Calculated properties

## NiTi2 in Fd-3m, Sc on the Ti site (6-fold site), 1-in-16 replacement
DFT-PBEsol results
lattice constant a: 11.21 Å
mean distance from the doped site to its 6 nearest neighbours: 2.575 Å
change in volume per atom: 1.769 %

## Al4CuRh3 in Pmmm
DFT (r2SCAN) results
reflectance (450 nm): 42 %
reflectance (550 nm): 53 %
reflectance (633 nm): 60 %
reflectance (650 nm): 61 %

## Al9Nb4Zr2Mg2Sc3 in R3m
DFT (r2SCAN) results
density: 4.49 g/cm³
energy above competing phases: 44 meV/atom
cohesive energy: 4.63 eV/atom
states at Fermi level: 0.48 per eV per atom

## Ga2PtIrLa in P4/nmm
DFT (r2SCAN) results
volume: 19 Å³ per atom

## Os2BaP2 in I4/mmm
DFT (r2SCAN) results
mean Bader basin volume (Ba): 25.8 Å³
mean Bader basin volume (Os): 18.7 Å³
mean Bader basin volume (P): 18.8 Å³

## V4O5F7 in P1
hybrid DFT (HSE06) results
calculated least direct gap: 2.77 eV

## K5In(CN2)3 in P1
r²SCAN+rVV10 results
calculated band gap: 3.1 eV

## TlI-type SnS, vacancy on the S sublattice
r²SCAN+rVV10 with HSE06 band edges results
remark: further charges may be stable; By its imaginary polar vibration the perfect crystal would distort at 0 K, and these numbers are for the undistorted form
transition level below conduction band (+2/0): 0.40 eV